compound & space group & method & reflection dip wavelength λ_dip [nm] & reflectance R(λ_dip) [%] \\
\hline
Y3Sc4Rh4 & Immm & r²SCAN & 480 & 42 \\
PtNi3LaB & P6/mmm & r²SCAN & 700 & 53 \\
BaCa3Mg4 & P4/mmm & r²SCAN & 390 & 54 \\
inverse perovskite InPr3N & - & r2SCAN+rVV10 & 470 & 50 \\
Al2Pt4ScY & P-6m2 & r²SCAN & 480 & 40 \\
InZnPdRh & F-43m & r²SCAN & 700 & 52 \\
Ga4Pd2Y3 & C2/m & r²SCAN & 400 & 41 \\
Al3In2IrSc3 & P-62m & r²SCAN & 420 & 41 \\
Ag3MgBa2As4 & P-4m2 & r²SCAN & 730 & 26 \\
AuPtPdHf & I-4m2 & r²SCAN & 520 & 48 \\
AuScSi & P-62m & r²SCAN & 450 & 46 \\
Ga3AuLa3Ge2 & P-62m & r²SCAN & 500 & 55 \\
InCuPtZr & F-43m & r²SCAN & 420 & 43 \\
La2GeS5 & Pbam & r²SCAN & 570 & 26 \\
LaYAs2 & R-3m & r2SCAN+rVV10 & 520 & 33 \\
CaPdPb & Pnma & r²SCAN & 600 & 44 \\